Calculations on Y$_{3}$Pd$_{5}$Ag (space group P6$_{3}$/mcm, #193) with r2SCAN yield an energy above hull of 57 meV/atom, a cohesive energy of 4.75 eV/atom, a states at Fermi level of 0.43 per eV per atom, an unenhanced Sommerfeld coefficient of 9.18 mJ/(mol K²) and a density of 8.65 g/cm³.

With r2SCAN+rVV10, we obtain for C$_{4}$H$_{12}$O$_{3}$P$_{2}$ (space group C2/c, #15) an isochoric heat capacity (50 K) of 46 J/(mol K), an isochoric heat capacity (100 K) of 97 J/(mol K), an isochoric heat capacity (200 K) of 164 J/(mol K), an isochoric heat capacity (298 K) of 212 J/(mol K), an isochoric heat capacity (600 K) of 323 J/(mol K) and an isochoric heat capacity (1000 K) of 401 J/(mol K).

With r2SCAN, we obtain for NbNiRu2 (space group P4/mmm) an energy above hull of 0.0 meV/atom, a cohesive energy of 6.14 eV/atom, a states at Fermi level of 0.81 per eV per atom, an unenhanced Sommerfeld coefficient of 7.64 mJ/(mol K²) and a density of 10.73 g/cm³.

With r2SCAN, we obtain for La$_{2}$PdAg$_{3}$ (space group Pmm2, #25) an energy above hull of 39 meV/atom, a cohesive energy of 3.86 eV/atom, a states at Fermi level of 0.78 per eV per atom, an unenhanced Sommerfeld coefficient of 10.98 mJ/(mol K²) and a density of 8.09 g/cm³.

Calculations on IrPd$_{2}$In$_{4}$ (space group I4/mmm, #139) with r2SCAN yield an energy above hull of 89 meV/atom, a cohesive energy of 3.93 eV/atom, a states at Fermi level of 0.58 per eV per atom, an unenhanced Sommerfeld coefficient of 9.52 mJ/(mol K²), a density of 10.69 g/cm³ and a formation energy with spin-orbit coupling of -0.366 eV/atom.

Calculations on Bi$_{2}$RuO$_{7}$ (space group Cmcm, #63) with PET-MAD, harmonic, on a structure that the potential relaxed and DFT didn't yield a ratio of the lowest phonon gap's upper edge to its lower (1 if there is no gap) by a learned potential of 1.05, a zero-point energy by a learned potential of 59.7 meV per atom and a vibrational entropy at 298 K by a learned potential of 244 J/(mol K).

With PBEsol+DMFT, we obtain for Co$_{2}$HfSi$_{2}$ (space group I4/mmm, #139) an electronic heat capacity coefficient γ of 7.330 mJ/(mol K²).

Calculations on Y$_{5}$Ir$_{2}$In (space group I4/mcm, #140) with r2SCAN yield an energy above hull of 9 meV/atom, a cohesive energy of 5.39 eV/atom, a states at Fermi level of 0.89 per eV per atom, an unenhanced Sommerfeld coefficient of 16.72 mJ/(mol K²), a density of 7.63 g/cm³ and a formation energy with spin-orbit coupling of -0.734 eV/atom.

Calculations on Ba$_{4}$Co$_{2}$Ag$_{2}$CN (space group I4/mmm, #139) with PBEsol+DMFT yield an electronic heat capacity coefficient γ of 67.72 mJ/(mol K²).

With r2SCAN, we obtain for Gd$_{2}$AlGe$_{6}$ (space group C2/m, #12) an energy above hull of 30 meV/atom, a cohesive energy of 4.32 eV/atom, a states at Fermi level of 0.25 per eV per atom, an unenhanced Sommerfeld coefficient of 5.40 mJ/(mol K²) and a density of 7.01 g/cm³.

Calculations on 6R-TaSe2 (space group R3m) with r2SCAN+rVV10 yield an isochoric heat capacity (50 K) of 22.2 J/(mol K), an isochoric heat capacity (100 K) of 48.6 J/(mol K) and an isochoric heat capacity (200 K) of 66.3 J/(mol K).

With r2SCAN, we obtain for Na$_{3}$ScF$_{7}$ (space group Cm, #8) an energy above hull of 55 meV/atom, a cohesive energy of 4.37 eV/atom, a states at Fermi level of 0.10 per eV per atom, an unenhanced Sommerfeld coefficient of 2.4 mJ/(mol K²) and a density of 2.92 g/cm³.